| compound | symmetry | case | measured | method | remark | result |
|---|---|---|---|---|---|---|
| Sr₂ZnAs₂ | Ibam | at 300 kelvin | - | r2SCAN+rVV10 | - | cubic forces at classical thermal displacements percent of harmonic 20; four phonon percent of heat carrying phonons scattering 7; tunnelling percent of conductivity 8 |
| LaGa₂Sb | P4/mmm | - | - | r²SCAN | - | shear modulus 37.6 GPa; Young's modulus 93.2 GPa; Poisson ratio 0.24; density 6.85 g/cm³; hydrostatic bulk modulus 59.0 GPa; universal anisotropy index 0.15 |
| Zr₂Sc₂Co₃Ga | P4mm | superlattice with 2/2 periodicity | - | GGA-PBEsol | - | density of states within about 0.4 eV of the Fermi level 0.684 states/eV per atom; spin polarisation near the Fermi level 7.16 %; largest spin moment on one atom 0.844 μB; magnetocrystalline anisotropy (positive for an easy axis) -0.001 meV/atom; magnetocrystalline anisotropy per volume (positive for an easy axis) -0.014 MJ/m³; orbital moment of the most magnetic element 0.033 μB |
| Mg3Y3RhPd2 | P31m | - | - | HISS | - | density of states within about 0.4 eV of the Fermi level 0.556 states/eV per atom |
| PtGeS₂Se | C2/m | neutral point defect Ge_Se, 30 atoms per supercell | - | r2SCAN+rVV10 | - | mean outward shift of the defect site's first shell of neighbours 0.136 Å; largest shift of a host atom 0.250 Å |
| ZrPdCuZn | F-43m | - | - | r²SCAN | - | wavelength (dip in reflectance) 600 nm; reflectance (dip in reflectance) 34 % |
| NaCu2ZrCl8 | P-1 | - | - | r2SCAN+U+rVV10 | - | field gradient Vzz (Na) -0.52 ×10²¹ V/m²; field gradient's asymmetry (Na) 0.99; quadrupole coupling size (Na) 1.31 MHz; highest NQR line (Na) 0.753 MHz; field gradient Vzz (Cu) -8.66 ×10²¹ V/m²; field gradient's asymmetry (Cu) 0.50 |
| Cu₇Sn | Fm-3m | - | - | r²SCAN | - | colour CIELAB (L*) 84; colour CIELAB (a*) 4; colour CIELAB (b*) 7; colour CIELAB (C*) 8 |
| BaCa₂Ag₆ | P6/mmm | - | - | r²SCAN | - | field gradient Vzz (Ba) 7.57 ×10²¹ V/m²; field gradient's asymmetry (Ba) 0.00; quadrupole coupling size (Ba) 43.2 MHz; highest NQR line (Ba) 21.6 MHz; field gradient Vzz (Ca) -0.40 ×10²¹ V/m²; field gradient's asymmetry (Ca) 0.00 |
| La₆CuZn₅ | Immm | - | - | r²SCAN | - | states at the Fermi level per eV per atom of its element (La 5d) 1.39; states at the Fermi level per eV per atom of its element (La 4f) 0.12; states at the Fermi level per eV per atom of its element (Cu 3d) 0.19; states at the Fermi level per eV per atom of its element (Zn 3d) 0.020 |
| tetragonal NbIr (110)/rhombohedral CaGa₂As₂ (10-14) | - | - | - | r2SCAN+rVV10 | this method failed a lab check: work of separation | work of separation 2.45 J/m² |
| BaTa₂O₆ | P-31m | - | BaTa2O6 (hexagonal, P6/mmm): density 7.65 g/cm³ (experimental density) | r²SCAN | - | density 7.01 g/cm³; energy above competing phases 16 meV/atom; cohesive energy 7.12 eV/atom |